Simulation summary

* Al12 Nb1 (Im-3): DFT-r2SCAN conventional cell volume (26 atoms) 443.3 Å³
* HfWS2Te2 (P3m1): vdW-DF conventional cell volume 155.7 Å³, number of atoms in the cell 6